{"formula": "C15H13N3O3", "sg": "P-1, triclinic", "xc": "r²SCAN+rVV10 shifted to the HSE06 gap", "principal refractive index at 589 nm (18° from b)": 1.69, "refractive index at 589 nm for light polarized at 42° to a": 2.00, "589 nm refractive index for polarization 28° off the c-axis": 2.15}
{"formula": "RuAg3S8", "sg": "P1, triclinic", "xc": "optB86b-vdW", "atomic volume [Å³/atom]": 19.9}
{"formula": "Zn3CdS3Se", "sg": "R3m, rhombohedral", "xc": "HSE06 hybrid DFT", "calculated Eg (direct) [eV]": 2.322}
{"formula": "zincblende indium(III) phosphide", "case": "V_P-mediated Se_P diffusion, neutral", "xc": "r2SCAN meta-GGA", "remark": "this method missed its lab check", "barrier to long-range migration in 3D [eV]": 2.21}